Computed values

Q: What does HSE06 hybrid DFT give for Se on Al's site in Al4SnSe7 (space group Pc)?
A: The transition level above valence band (0/-1) is 1.10 eV, the transition level below conduction band (0/-1) is 2.11 eV, the transition level above valence band (-1/-3) is 2.16 eV and the transition level below conduction band (-1/-3) is 1.05 eV.

Q: What does HSE06 hybrid DFT give for a Si interstitial defect in ferroelectric orthorhombic HfO₂?
A: The transition level above valence band (-2/-4) is 5.14 eV and the transition level below conduction band (-2/-4) is 0.95 eV.